Q: What does r2SCAN give for Sc2OsZn (space group P4/mmm)?
A: The interband ε_2 at 3 eV is 13 and the interband ε_2 at 5 eV is 12.

Q: What does r2SCAN+rVV10 give for monoclinic BiMg (space group C2/m, no. 12)?
A: The interband ε_2 at 3 eV is 25 and the interband ε_2 at 5 eV is 6.3.

Q: What does r2SCAN give for Mg2ZnGa (space group P4/mmm)?
A: The interband ε_2 at 3 eV is 9.9 and the interband ε_2 at 5 eV is 1.9.

Q: What does r2SCAN give for rhombohedral In4ZnIr2 (space group R-3m, no. 166)?
A: The interband ε_2 at 0.5 eV is 67, the interband ε_2 at 0.75 eV is 42, the interband ε_2 at 1 eV is 30, the interband ε_2 at 1.25 eV is 25, the interband ε_2 at 1.5 eV is 18 and the interband ε_2 at 2 eV is 16.

Task: estimate the r2SCAN result for orthorhombic PbAu2P2 (space group Cmcm, no. 63).
Answer: interband ε_2 at 3 eV 11 and interband ε_2 at 5 eV 9.3

Q: What does r2SCAN give for trigonal InCr8Ta3 (space group P3m1, no. 156)?
A: The interband ε_2 at 0.5 eV is 89, the interband ε_2 at 0.75 eV is 59, the interband ε_2 at 1 eV is 54, the interband ε_2 at 1.25 eV is 41, the interband ε_2 at 1.5 eV is 34 and the interband ε_2 at 2 eV is 34.

Q: What does r2SCAN give for rhombohedral SnCo3Mg2 (space group R-3m, no. 166)?
A: The interband ε_2 at 3 eV is 11 and the interband ε_2 at 5 eV is 8.6.

Q: What does r2SCAN give for tetragonal ZnPd9Zr2 (space group P4/mmm, no. 123)?
A: The interband ε_2 at 3 eV is 18 and the interband ε_2 at 5 eV is 8.0.

Q: What does r2SCAN give for orthorhombic Cr2PaB6 (space group Immm, no. 71)?
A: The interband ε_2 at 3 eV is 14 and the interband ε_2 at 5 eV is 11.

Q: What does r2SCAN give for tetragonal Al9Pt2Mg (space group I4_1/amd, no. 141)?
A: The interband ε_2 at 3 eV is 16 and the interband ε_2 at 5 eV is 5.7.

Q: What does r2SCAN give for TaMnB4 (space group P6/mmm)?
A: The interband ε_2 at 0.5 eV is 41, the interband ε_2 at 0.75 eV is 28, the interband ε_2 at 1 eV is 22, the interband ε_2 at 1.25 eV is 20, the interband ε_2 at 1.5 eV is 20 and the interband ε_2 at 2 eV is 16.

Q: What does r2SCAN give for Ni2In-type MnCoSi (space group P63/mmc)?
A: The interband ε_2 at 3 eV is 11 and the interband ε_2 at 5 eV is 9.2.

Q: What does r2SCAN give for Ca2RhCuIn (space group Imm2)?
A: The interband ε_2 at 3 eV is 6.8 and the interband ε_2 at 5 eV is 4.1.

Q: What does r2SCAN give for YRh4Al8 (space group I4/mmm)?
A: The interband ε_2 at 0.5 eV is 122, the interband ε_2 at 0.75 eV is 69, the interband ε_2 at 1 eV is 41, the interband ε_2 at 1.25 eV is 25, the interband ε_2 at 1.5 eV is 19 and the interband ε_2 at 2 eV is 9.3.

Q: What does r2SCAN give for tetragonal InAu2MgBa (space group I-4m2, no. 119)?
A: The interband ε_2 at 3 eV is 7.7 and the interband ε_2 at 5 eV is 5.8.

Task: estimate the r2SCAN result for orthorhombic RhPtSr2N2 (space group Pmmm, no. 47).
Answer: interband ε_2 at 3 eV 5.2 and interband ε_2 at 5 eV 2.9

Q: What does r2SCAN give for inverse Heusler InNiMn2?
A: The interband ε_2 at 3 eV is 18 and the interband ε_2 at 5 eV is 11.

Task: estimate the r2SCAN result for tetragonal SnGaMg14 (space group P4/mmm, no. 123).
Answer: interband ε_2 at 3 eV 4.7 and interband ε_2 at 5 eV 0.93

Q: What does r2SCAN give for B33 NiHf (space group Cmcm, no. 63)?
A: The interband ε_2 at 3 eV is 13 and the interband ε_2 at 5 eV is 10.

Task: estimate the r2SCAN+rVV10 result for monoclinic Na2Po5 (space group C2/m, no. 12).
Answer: interband ε_2 at 0.5 eV 38, interband ε_2 at 0.75 eV 20, interband ε_2 at 1 eV 13, interband ε_2 at 1.25 eV 9.5, interband ε_2 at 1.5 eV 12 and interband ε_2 at 2 eV 14

Task: estimate the r2SCAN result for tetragonal ordered Ba0.2Sr0.8Zn (space group P4/mmm, no. 123).
Answer: interband ε_2 at 0.5 eV 61, interband ε_2 at 0.75 eV 43, interband ε_2 at 1 eV 23, interband ε_2 at 1.25 eV 12, interband ε_2 at 1.5 eV 9.5 and interband ε_2 at 2 eV 11

Q: What does r2SCAN+rVV10 give for Ag3Bi3SnSe8 (space group R-3m)?
A: The interband ε_2 at 0.5 eV is 0.00, the interband ε_2 at 0.75 eV is 0.17, the interband ε_2 at 1 eV is 4.6, the interband ε_2 at 1.25 eV is 6.6, the interband ε_2 at 1.5 eV is 5.2 and the interband ε_2 at 2 eV is 16.

Q: What does r2SCAN give for cubic SnRhCoZr (space group F-43m, no. 216)?
A: The interband ε_2 at 3 eV is 18 and the interband ε_2 at 5 eV is 12.

Task: estimate the r2SCAN result for orthorhombic ZnMg5Ca6 (space group Cmmm, no. 65).
Answer: interband ε_2 at 0.5 eV 15, interband ε_2 at 0.75 eV 5.4, interband ε_2 at 1 eV 4.6, interband ε_2 at 1.25 eV 11, interband ε_2 at 1.5 eV 9.3 and interband ε_2 at 2 eV 10